Calculated properties

a Pd2AgHg(100) slab (Amm2, No. 38) (sites: 1) was studied in RPA, on RPBE's structures, where its RPA adsorption energy of O equals 1.38 eV, its OH adsorption energy E_ads calculated within the random-phase approximation (RPA) equals 0.55 eV and its ΔE_O* − ΔE_OH* at the RPA level equals 0.83 eV.

TaTiSi4 (P2/c, No. 13) was studied in DFT (r2SCAN), where its calculated electronic band gap equals 0.00 eV.

TaTi3C2V2 (Pmm2, No. 25) was studied in MS0, where its mean density of states in a window of roughly ±0.2 eV centred on EF equals 0.863 states/eV per atom.

Within DFT (r2SCAN), Y2Ru2Ga (Immm, No. 71) is found to have a shear modulus μ of 36.3 GPa, a Young's modulus of 98.7 GPa, a Poisson ratio (ν) of 0.36, a crystal density of 7.47 g/cm³, a bulk modulus of 114 GPa and an A^U of 0.85.

Within r2SCAN+rVV10, glassy gallium-antimony-tellurium (21 at.% Ga, 39 at.% Sb and 40 at.% Te) (remark: a learned potential made the glass) is found to have a mass per unit volume of 5.722 g/cm³, a Young's modulus of 28.5 GPa, a mean coordination number of 3.10, a mean bond length of 2.776 Å and a per-atom formation energy of -0.0947 eV/atom.

Within DFT (r2SCAN), glassy Hf18.5Al9.4Si7O65.1 (remark: a learned potential made the glass) is found to have a low-frequency dielectric constant of 12.461.

Ca2Au3Zn5 (P-4m2, No. 115) was studied in DFT (r2SCAN), where its R(450 nm) equals 62 %, its R(550 nm) equals 76 %, its R(633 nm) equals 73 % and its R(650 nm) equals 71 %.

Within DFT (r2SCAN), ScAu3 (I4/mmm) is found to have a ħω_p of 5.18 eV, a √⟨v_F²⟩ of 6.74 ×10⁵ m/s, a ρ0λ product of 13.2 ×10⁻¹⁶ Ω m², an ωp,min of 4.56 eV, a highest plasma frequency ωp in any direction of 5.46 eV and an electrical resistivity times electron mean free path (ρ·λ) for transport along the best axis of 12.1 ×10⁻¹⁶ Ω m².

Within r2SCAN+rVV10 shifted to the HSE06 gap, C5H6N4OS (C2/c) is found to have an index of refraction along b at a wavelength of 589 nm of 1.77, a n at 589 nm along the indicatrix axis 50° from the crystallographic c axis of 1.88 and a refractive index at 589 nm in a direction 38° from the a axis of 2.32.

Co4Ir3 (Immm, No. 71) was studied in DFT (r2SCAN), where its calculated electronic band gap equals 0.00 eV.

Within DFT (r2SCAN), Al5InNP3As2 (Pm, No. 6) is found to have a formation enthalpy of -0.57 eV/atom.

Within r2SCAN+U+rVV10 shifted to the HSE06 gap, Zn2MnBr8 (C2/m, No. 12) is found to have a calculated optical absorption onset relative to Eg of 0.18 eV, a threshold energy for direct absorption of 10 per micrometer of 0.88 eV, a direct contribution to the absorption coefficient at 589 nm of 20 per μm and an ideal PCE at 0.5 μm absorber thickness (direct transitions only) of 15.0 %.

Within PET-OMAD-S (machine-learned potential), neutral antisite Ga on the Zr sublattice (GaZr) in LiZrPtGa (F-43m, No. 216) (32-atom cell, from the pure elements) is found to have an energy of formation of 1.14 eV.

CeZr5C4N2 (P21/m, No. 11) was studied in DFT-PBEsol, where its average surface energy of the equilibrium crystal shape equals 1.26 J/m², its percentage area of the main crystallographic form in the equilibrium habit equals 53 %, its particle flatness (Wulff model) equals 1.77, its degree of elongation of the equilibrium particle shape equals 1.01, its Wadell sphericity of the Wulff polyhedron equals 0.78 and its 5 nm particle formation energy equals -1.041 eV/atom.

Within DFT (r2SCAN), NaGaSiF6 (P312, No. 149) is found to have a formation enthalpy of -2.96 eV/atom.

Sc2CoNi (P4/mmm, No. 123) was studied in r2SCAN + spin-orbit coupling, where its orbital moment per Co atom (M ∥ c) equals 0.043 Bohr magnetons, its orbital moment per Ni atom (M ∥ c) equals 0.026 Bohr magnetons, its orbital magnetic moment of cobalt with spins along the a axis equals 0.042 Bohr magnetons and its orbital magnetic moment of nickel with spins along the a axis equals 0.020 Bohr magnetons.

Sc2Pd3Ag3 (P63/mmc, No. 194) was studied in DFT (r2SCAN), where its formation enthalpy equals -0.53 eV/atom.

Sc2PtCu2 (Immm, No. 71) was studied in DFT (r2SCAN), where its mean atomic volume equals 16.5 Å³/atom.

Ti5Si (Cmmm) was studied in DFT (r2SCAN), where its mean atomic volume equals 16.2 Å³/atom.

MnAu2Zn3 (Cmmm) was studied in DFT (r2SCAN), where its maximum ρλ over the transport axes equals 19.2 ×10⁻¹⁶ Ω m².

Ca3Cu2Zn2P4 (P-3m1, No. 164) was studied in DFT (r2SCAN), where its mean on-site interatomic force constant (IFC) for Ca equals 79 N/m, its mean on-site interatomic force constant (IFC) for Cu equals 98 N/m, its mean on-site interatomic force constant (IFC) for Zn equals 85 N/m and its mean on-site interatomic force constant (IFC) for P equals 138 N/m.

Within r2SCAN+rVV10, YGa (Cmcm) is found to have a magnetization M of 0.13 μB/atom.

LaP3O9·3H2O (P-6, No. 174) was studied in DFT (r2SCAN), where its magnitude of the H quadrupole coupling constant equals 0.277 MHz, its highest H NQR frequency equals 0.217 MHz, its EFG Vzz (P) equals -7.96 ×10²¹ V/m² and its EFG asymmetry parameter η at the P site equals 0.81.

TiMoZn2 (P4/mmm, No. 123) was studied in DFT (r2SCAN), where its Fermi-level density of states equals 0.51 per eV per atom.